With DFT-r2SCAN, we obtain for Ag2In (No. 63) (ε_biax = +0.75% in the (001) plane) a longest In–X distance (X = first-shell neighbor) of 3.139 Å.